AsCa₂O₇V in No. 8, conduction electrons; HSE06+SOC (remark: The electrons are so heavy that they may hop rather than move in bands, which the calculation assumes); Seebeck coefficient at 600 K (doping 1e+18 per cm³) -852 μV/K; Seebeck coefficient at 600 K (doping 1e+19 per cm³) -654 μV/K; Seebeck coefficient at 600 K (doping 1e+20 per cm³) -455 μV/K; Seebeck coefficient at 600 K (doping 1e+21 per cm³) -255 μV/K
tritin tetroxide (Sn₃O₄) in No. 55, conduction electrons; r2SCAN+SOC; Seebeck coefficient at 600 K (doping 1e+18 per cm³) -684 μV/K; Seebeck coefficient at 600 K (doping 1e+19 per cm³) -486 μV/K; Seebeck coefficient at 600 K (doping 1e+20 per cm³) -290 μV/K; Seebeck coefficient at 600 K (doping 1e+21 per cm³) -106 μV/K
ordered Mg₀.₅Hg₀.₅Te in No. 122, conduction electrons; r2SCAN+SOC; Seebeck coefficient at 600 K (doping 1e+18 per cm³) -323 μV/K; Seebeck coefficient at 600 K (doping 1e+19 per cm³) -147 μV/K; Seebeck coefficient at 600 K (doping 1e+20 per cm³) -53 μV/K
calcium metagermanate wollastonite, conduction electrons; HSE06+SOC; Seebeck coefficient at 600 K (doping 1e+18 per cm³) -482 μV/K; Seebeck coefficient at 600 K (doping 1e+19 per cm³) -287 μV/K; Seebeck coefficient at 600 K (doping 1e+20 per cm³) -116 μV/K
caesium carbonate (Cs₂CO₃) in No. 62, hole-type charge carriers; r2SCAN+SOC (remark: The holes are so heavy that they may hop rather than move in bands, which the calculation assumes); Seebeck coefficient at 600 K (doping 1e+18 per cm³) 804 μV/K; Seebeck coefficient at 600 K (doping 1e+19 per cm³) 605 μV/K; Seebeck coefficient at 600 K (doping 1e+20 per cm³) 407 μV/K; Seebeck coefficient at 600 K (doping 1e+21 per cm³) 204 μV/K
O₄Se₃Sm₄ in No. 38, conduction electrons; HSE06 hybrid DFT; Seebeck coefficient at 600 K (doping 1e+18 per cm³) -571 μV/K; Seebeck coefficient at 600 K (doping 1e+19 per cm³) -375 μV/K; Seebeck coefficient at 600 K (doping 1e+20 per cm³) -194 μV/K; Seebeck coefficient at 600 K (doping 1e+21 per cm³) -60 μV/K
In₂MgSe₂Te₂ in No. 5, conduction electrons; HSE06+SOC; Seebeck coefficient at 600 K (doping 1e+18 per cm³) -373 μV/K; Seebeck coefficient at 600 K (doping 1e+19 per cm³) -188 μV/K; Seebeck coefficient at 600 K (doping 1e+20 per cm³) -82 μV/K
selenium monosulfide (SeS) in No. 5, conduction electrons; HSE06+SOC; Seebeck coefficient at 600 K (doping 1e+18 per cm³) -700 μV/K; Seebeck coefficient at 600 K (doping 1e+19 per cm³) -502 μV/K; Seebeck coefficient at 600 K (doping 1e+20 per cm³) -306 μV/K; Seebeck coefficient at 600 K (doping 1e+21 per cm³) -130 μV/K
K₃SiTe₃ in No. 12, hole-type charge carriers; r2SCAN+SOC; Seebeck coefficient at 600 K (doping 1e+18 per cm³) 610 μV/K; Seebeck coefficient at 600 K (doping 1e+19 per cm³) 413 μV/K; Seebeck coefficient at 600 K (doping 1e+20 per cm³) 224 μV/K; Seebeck coefficient at 600 K (doping 1e+21 per cm³) 72 μV/K
Ag₂HgS₄Si in No. 31, hole-type charge carriers; HSE06+SOC; Seebeck coefficient at 600 K (doping 1e+18 per cm³) 611 μV/K; Seebeck coefficient at 600 K (doping 1e+19 per cm³) 414 μV/K; Seebeck coefficient at 600 K (doping 1e+20 per cm³) 228 μV/K; Seebeck coefficient at 600 K (doping 1e+21 per cm³) 95 μV/K
AuCsSe₃ in No. 15, hole-type charge carriers; r2SCAN+SOC (remark: The undoped crystal's own electrons and holes change the coefficient by 10 μV/K or more up to 10¹⁸ per cm³ at 900 K, and the second set's often at heavier doping and lower temperature too. Those values hang on the gap, and on giving electrons and holes the same relaxation time. r2SCAN usually makes a gap too narrow. HSE06 gives these bands a gap of 1.71 eV); Seebeck coefficient at 600 K (doping 1e+18 per cm³) 635 μV/K; Seebeck coefficient at 600 K (doping 1e+19 per cm³) 438 μV/K; Seebeck coefficient at 600 K (doping 1e+20 per cm³) 250 μV/K; Seebeck coefficient at 600 K (doping 1e+21 per cm³) 112 μV/K
RbZnBP2O8 in P-1, electrons; HSE06+SOC; Seebeck coefficient at 600 K (doping 1e+18 per cm³) -506 μV/K; Seebeck coefficient at 600 K (doping 1e+19 per cm³) -310 μV/K; Seebeck coefficient at 600 K (doping 1e+20 per cm³) -133 μV/K
beta-magnesium silicide, hole-type charge carriers; r2SCAN+SOC (remark: The undoped crystal's own electrons and holes change the coefficient by 10 μV/K or more up to 10¹⁹ per cm³ at 600 K and up to 10¹⁹ at 900 K, and the second set's often at heavier doping and lower temperature too. Those values, of which some even have their sign reversed, hang on the gap, and on giving electrons and holes the same relaxation time. r2SCAN usually makes a gap too narrow. HSE06 gives these bands a gap of 0.55 eV); Seebeck coefficient at 600 K (doping 1e+18 per cm³) 177 μV/K; Seebeck coefficient at 600 K (doping 1e+19 per cm³) 431 μV/K; Seebeck coefficient at 600 K (doping 1e+20 per cm³) 256 μV/K; Seebeck coefficient at 600 K (doping 1e+21 per cm³) 91 μV/K
Ba3Y2O6 in I4/mmm, holes; HSE06+SOC; Seebeck coefficient at 600 K (doping 1e+18 per cm³) 690 μV/K; Seebeck coefficient at 600 K (doping 1e+19 per cm³) 492 μV/K; Seebeck coefficient at 600 K (doping 1e+20 per cm³) 300 μV/K; Seebeck coefficient at 600 K (doping 1e+21 per cm³) 155 μV/K
scheelite-type sodium pertechnetate in No. 88, hole-type charge carriers; r2SCAN+SOC; Seebeck coefficient at 600 K (doping 1e+18 per cm³) 842 μV/K; Seebeck coefficient at 600 K (doping 1e+19 per cm³) 644 μV/K; Seebeck coefficient at 600 K (doping 1e+20 per cm³) 446 μV/K; Seebeck coefficient at 600 K (doping 1e+21 per cm³) 252 μV/K
AgSSrTe₂Y in No. 63, hole-type charge carriers; r2SCAN+SOC (remark: The undoped crystal's own electrons and holes change the coefficient by 10 μV/K or more up to 10¹⁸ per cm³ at 900 K, and the second set's often at heavier doping and lower temperature too. Those values hang on the gap, and on giving electrons and holes the same relaxation time. r2SCAN usually makes a gap too narrow. HSE06 gives these bands a gap of 1.39 eV); Seebeck coefficient at 600 K (doping 1e+18 per cm³) 565 μV/K; Seebeck coefficient at 600 K (doping 1e+19 per cm³) 369 μV/K; Seebeck coefficient at 600 K (doping 1e+20 per cm³) 189 μV/K; Seebeck coefficient at 600 K (doping 1e+21 per cm³) 53 μV/K
LiNbO3-type magnesium metastannate, conduction electrons; HSE06+SOC; Seebeck coefficient at 600 K (doping 1e+18 per cm³) -438 μV/K; Seebeck coefficient at 600 K (doping 1e+19 per cm³) -245 μV/K; Seebeck coefficient at 600 K (doping 1e+20 per cm³) -88 μV/K
α-aluminium hydride, conduction electrons; r2SCAN+SOC; Seebeck coefficient at 600 K (doping 1e+18 per cm³) -449 μV/K; Seebeck coefficient at 600 K (doping 1e+19 per cm³) -256 μV/K; Seebeck coefficient at 600 K (doping 1e+20 per cm³) -95 μV/K
Sr2HfSnO6 in P21/c, holes; r2SCAN+SOC; Seebeck coefficient at 600 K (doping 1e+18 per cm³) 832 μV/K; Seebeck coefficient at 600 K (doping 1e+19 per cm³) 633 μV/K; Seebeck coefficient at 600 K (doping 1e+20 per cm³) 435 μV/K; Seebeck coefficient at 600 K (doping 1e+21 per cm³) 239 μV/K
AuNa₂Sb in No. 63, conduction electrons; r2SCAN+SOC (remark: The undoped crystal's own electrons and holes change the coefficient by 10 μV/K or more up to 10¹⁸ per cm³ at 600 K and up to 10¹⁹ at 900 K, and the second set's often at heavier doping and lower temperature too. Those values hang on the gap, and on giving electrons and holes the same relaxation time. r2SCAN usually makes a gap too narrow. HSE06 gives these bands a gap of 0.53 eV); Seebeck coefficient at 600 K (doping 1e+18 per cm³) -194 μV/K; Seebeck coefficient at 600 K (doping 1e+19 per cm³) -288 μV/K; Seebeck coefficient at 600 K (doping 1e+20 per cm³) -136 μV/K
NaO₂Tl in No. 166, hole-type charge carriers; r2SCAN+SOC (remark: The undoped crystal's own electrons and holes change the coefficient by 10 μV/K or more up to 10¹⁹ per cm³ at 900 K, and the second set's often at heavier doping and lower temperature too. Those values hang on the gap, and on giving electrons and holes the same relaxation time. r2SCAN usually makes a gap too narrow. HSE06 gives these bands a gap of 1.80 eV); Seebeck coefficient at 600 K (doping 1e+18 per cm³) 848 μV/K; Seebeck coefficient at 600 K (doping 1e+19 per cm³) 650 μV/K; Seebeck coefficient at 600 K (doping 1e+20 per cm³) 455 μV/K; Seebeck coefficient at 600 K (doping 1e+21 per cm³) 274 μV/K
SiAs4Te7 in P-3m1, holes; HSE06+SOC; Seebeck coefficient at 600 K (doping 1e+20 per cm³) 216 μV/K; Seebeck coefficient at 600 K (doping 1e+21 per cm³) 28 μV/K
barium hydride chloride (BaHCl) in No. 129, hole-type charge carriers; HSE06+SOC; Seebeck coefficient at 600 K (doping 1e+18 per cm³) 756 μV/K; Seebeck coefficient at 600 K (doping 1e+19 per cm³) 558 μV/K; Seebeck coefficient at 600 K (doping 1e+20 per cm³) 361 μV/K; Seebeck coefficient at 600 K (doping 1e+21 per cm³) 173 μV/K
O₄Sr₃Zn in No. 65, conduction electrons; r2SCAN+SOC; Seebeck coefficient at 600 K (doping 1e+18 per cm³) -447 μV/K; Seebeck coefficient at 600 K (doping 1e+19 per cm³) -253 μV/K; Seebeck coefficient at 600 K (doping 1e+20 per cm³) -94 μV/K
Ba3NF3 in P21/m, holes; HSE06+SOC; Seebeck coefficient at 600 K (doping 1e+18 per cm³) 778 μV/K; Seebeck coefficient at 600 K (doping 1e+19 per cm³) 579 μV/K; Seebeck coefficient at 600 K (doping 1e+20 per cm³) 381 μV/K; Seebeck coefficient at 600 K (doping 1e+21 per cm³) 182 μV/K
BaBi₂Zn in No. 139, conduction electrons; r2SCAN+SOC (remark: The undoped crystal's own electrons and holes change the coefficient by 10 μV/K or more up to 10²⁰ per cm³ at 300 K, up to 10²¹ at 600 K and up to 10²¹ at 900 K, and the second set's often at heavier doping and lower temperature too. Those values, of which some even have their sign reversed, hang on the overlap, and on giving electrons and holes the same relaxation time. r2SCAN can close a real gap. HSE06 gives these bands no gap); Seebeck coefficient at 600 K (doping 1e+18 per cm³) 1 μV/K; Seebeck coefficient at 600 K (doping 1e+19 per cm³) -1 μV/K; Seebeck coefficient at 600 K (doping 1e+20 per cm³) -15 μV/K; Seebeck coefficient at 600 K (doping 1e+21 per cm³) -77 μV/K
Sr2Zn3(PO4)2(TeO3)2 in P21/c, electrons; r2SCAN+SOC; Seebeck coefficient at 600 K (doping 1e+18 per cm³) -639 μV/K; Seebeck coefficient at 600 K (doping 1e+19 per cm³) -441 μV/K; Seebeck coefficient at 600 K (doping 1e+20 per cm³) -247 μV/K; Seebeck coefficient at 600 K (doping 1e+21 per cm³) -85 μV/K
Ba5SrO6 in C2/m, holes; r2SCAN+SOC; Seebeck coefficient at 600 K (doping 1e+18 per cm³) 777 μV/K; Seebeck coefficient at 600 K (doping 1e+19 per cm³) 579 μV/K; Seebeck coefficient at 600 K (doping 1e+20 per cm³) 382 μV/K; Seebeck coefficient at 600 K (doping 1e+21 per cm³) 194 μV/K
zinc cyanamide (ZnCN₂) in No. 122, hole-type charge carriers; HSE06+SOC; Seebeck coefficient at 600 K (doping 1e+18 per cm³) 783 μV/K; Seebeck coefficient at 600 K (doping 1e+19 per cm³) 584 μV/K; Seebeck coefficient at 600 K (doping 1e+20 per cm³) 386 μV/K; Seebeck coefficient at 600 K (doping 1e+21 per cm³) 191 μV/K
Rb₂S₄Zn₃ in No. 72, conduction electrons; HSE06+SOC; Seebeck coefficient at 600 K (doping 1e+18 per cm³) -413 μV/K; Seebeck coefficient at 600 K (doping 1e+19 per cm³) -222 μV/K; Seebeck coefficient at 600 K (doping 1e+20 per cm³) -76 μV/K
ordered In₀.₅Al₀.₅Te in No. 140, hole-type charge carriers; HSE06+SOC; Seebeck coefficient at 600 K (doping 1e+18 per cm³) 87 μV/K; Seebeck coefficient at 600 K (doping 1e+19 per cm³) 231 μV/K; Seebeck coefficient at 600 K (doping 1e+20 per cm³) 140 μV/K
HfO₆SrTe in No. 163, conduction electrons; HSE06+SOC; Seebeck coefficient at 600 K (doping 1e+18 per cm³) -549 μV/K; Seebeck coefficient at 600 K (doping 1e+19 per cm³) -353 μV/K; Seebeck coefficient at 600 K (doping 1e+20 per cm³) -174 μV/K; Seebeck coefficient at 600 K (doping 1e+21 per cm³) -59 μV/K